Simulation summary

When KAgSrCl$_4$ (P2$_1$/m) is calculated with r2SCAN+rVV10, the energy above hull is 81 meV/atom, the cohesive energy is 3.64 eV/atom and the density is 3.23 g/cm³.

We ran r2SCAN on BaRhAsO$_6$ (P312) and found that its energy above hull is 96 meV/atom, its cohesive energy is 4.66 eV/atom and its density is 5.31 g/cm³.

When Na$_2$Rh$_2$NpS$_6$ (C2/m) is calculated with r2SCAN, the energy above hull is 17 meV/atom, the cohesive energy is 4.41 eV/atom and the density is 5.00 g/cm³.

We ran r2SCAN+rVV10 on Rb3SbO4 (I-42m) and found that its energy above hull is 61 meV/atom, its cohesive energy is 3.77 eV/atom, its density is 3.80 g/cm³ and its formation energy with spin-orbit coupling is -1.677 eV/atom.